Simulation summary

HgH (mercurous hydride) in Fddd / r2SCAN+rVV10 / color coordinate L*: 74 / CIE a*: 0.00 / b* (CIELAB color): 0.00 / CIELAB chroma C*: 0.00
Zn₇Cu₄Sr₃ in C2/m / r2SCAN / color coordinate L*: 83 / CIE a*: 0.00 / b* (CIELAB color): 4 / CIELAB chroma C*: 4
MnSc₆Sb₂ in P6̄2m / r2SCAN / color coordinate L*: 71 / CIE a*: 2 / b* (CIELAB color): 8 / CIELAB chroma C*: 9
Ba3Cu2Zn2P4 in P-3m1 / r2SCAN / color coordinate L*: 69 / CIE a*: 0.00 / b* (CIELAB color): 5 / CIELAB chroma C*: 5
Al₅IrRh₄ in P4/mmm / r2SCAN / color coordinate L*: 72 / CIE a*: 2 / b* (CIELAB color): 3 / CIELAB chroma C*: 4
HfSiP in P4/nmm / r2SCAN / color coordinate L*: 70 / CIE a*: 0.00 / b* (CIELAB color): -8 / CIELAB chroma C*: 8
Ga₉HfSc₂ in P4/mmm / r2SCAN / color coordinate L*: 84 / CIE a*: -1 / b* (CIELAB color): -2 / CIELAB chroma C*: 2
Ti4Ru3Pt in Pmmm / r2SCAN / color coordinate L*: 78 / CIE a*: 1 / b* (CIELAB color): -4 / CIELAB chroma C*: 4
MgLa₃ in I4/mmm / r2SCAN / color coordinate L*: 88 / CIE a*: -2 / b* (CIELAB color): 4 / CIELAB chroma C*: 5
AlPtCaBa in R3m / r2SCAN+rVV10 / color coordinate L*: 80 / CIE a*: 1 / b* (CIELAB color): 5 / CIELAB chroma C*: 5
Sn₅InSe₆ in C2/m / r2SCAN+rVV10 / color coordinate L*: 81 / CIE a*: 0.00 / b* (CIELAB color): -5 / CIELAB chroma C*: 5
Ta₄YC₄ in I4/m / r2SCAN / color coordinate L*: 77 / CIE a*: 0.00 / b* (CIELAB color): 0.00 / CIELAB chroma C*: 0.00
ordered Mg₀.₆₂₅Zn₀.₃₇₅ in I4/mmm / r2SCAN / color coordinate L*: 95 / CIE a*: 0.00 / b* (CIELAB color): -1 / CIELAB chroma C*: 1
Sn₁₂Ni₄La in Im3̄ / r2SCAN / color coordinate L*: 85 / CIE a*: -1 / b* (CIELAB color): -1 / CIELAB chroma C*: 2
AuSrO₂ in Pmma / r2SCAN / color coordinate L*: 69 / CIE a*: 1 / b* (CIELAB color): 6 / CIELAB chroma C*: 6
PtFeLa₂N in P4/mmm / r2SCAN / color coordinate L*: 73 / CIE a*: -1 / b* (CIELAB color): 3 / CIELAB chroma C*: 4
Mn₅NbTi₄ in P4/mmm / r2SCAN / color coordinate L*: 77 / CIE a*: 0.00 / b* (CIELAB color): -3 / CIELAB chroma C*: 3
Sn₈MgSr₂ in P4/mmm / r2SCAN / color coordinate L*: 92 / CIE a*: 0.00 / b* (CIELAB color): 3 / CIELAB chroma C*: 3
V5Ru4Rh in P4/mmm / r2SCAN / color coordinate L*: 80 / CIE a*: 4 / b* (CIELAB color): -3 / CIELAB chroma C*: 5
Pt₂LuSi in Pnma / r2SCAN / color coordinate L*: 75 / CIE a*: 0.00 / b* (CIELAB color): 1 / CIELAB chroma C*: 1
AlPdSm in Pnma / r2SCAN / color coordinate L*: 79 / CIE a*: -1 / b* (CIELAB color): 5 / CIELAB chroma C*: 5
IrScLa in P4/nmm / r2SCAN / color coordinate L*: 71 / CIE a*: 7 / b* (CIELAB color): -3 / CIELAB chroma C*: 7
Cd₂Au₄La in I4/mmm / r2SCAN / color coordinate L*: 82 / CIE a*: -2 / b* (CIELAB color): 5 / CIELAB chroma C*: 5
safflorite (cobalt diarsenide) in Pnnm / r2SCAN / color coordinate L*: 75 / CIE a*: 0.00 / b* (CIELAB color): -7 / CIELAB chroma C*: 7
Sr2Mg3Au2 in C2/m / r2SCAN / color coordinate L*: 87 / CIE a*: -3 / b* (CIELAB color): 4 / CIELAB chroma C*: 5
TaPd2Au in Pmmm / r2SCAN / color coordinate L*: 78 / CIE a*: -3 / b* (CIELAB color): 2 / CIELAB chroma C*: 3
ZnNi₂Hf in P6₃/mmc / r2SCAN / color coordinate L*: 77 / CIE a*: 3 / b* (CIELAB color): 9 / CIELAB chroma C*: 9
AgPdBaSb₂ in I4̄m2 / r2SCAN+rVV10 / color coordinate L*: 73 / CIE a*: -1 / b* (CIELAB color): -1 / CIELAB chroma C*: 2
Cu₂Ni₆V in P6̄2m / r2SCAN / color coordinate L*: 84 / CIE a*: -1 / b* (CIELAB color): 1 / CIELAB chroma C*: 1
Ba3LaTe4 in Cmmm / r2SCAN+rVV10 / color coordinate L*: 48 / CIE a*: 0.00 / b* (CIELAB color): -14 / CIELAB chroma C*: 14
IrFe₆Ge in R3̄m / r2SCAN / color coordinate L*: 81 / CIE a*: -1 / b* (CIELAB color): 8 / CIELAB chroma C*: 8
Al₄Ga₂Sr in Cmmm / r2SCAN / color coordinate L*: 86 / CIE a*: -1 / b* (CIELAB color): -3 / CIELAB chroma C*: 3